DFT results

With PBEsol+DMFT at 600 K, paramagnetic, we obtain for Ruddlesden–Popper Sr3V2O7 a correlation-induced mass enhancement calculated with DMFT of 1.90, a Sommerfeld parameter γ per f.u. in dynamical mean-field theory (DMFT) of 34.0 mJ/(mol K²), a maximum root-mean-square z component of the instantaneous local moment in DMFT of 1.58 μ_B, a largest screened local moment along one axis from paramagnetic DMFT of 0.60 μ_B and an E_g (DMFT, paramagnetic) of 0.0 eV.
Calculations on TaTc3O12 (Im-3m, no. 229) with PBEsol+DMFT at 600 K, paramagnetic yield a correlation-induced mass enhancement calculated with DMFT of 1.09, a Sommerfeld parameter γ per f.u. in dynamical mean-field theory (DMFT) of 10.0 mJ/(mol K²), a maximum root-mean-square z component of the instantaneous local moment in DMFT of 1.68 μ_B, a largest screened local moment along one axis from paramagnetic DMFT of 0.06 μ_B and a PM-state E_gap (DMFT) of 0.0 eV.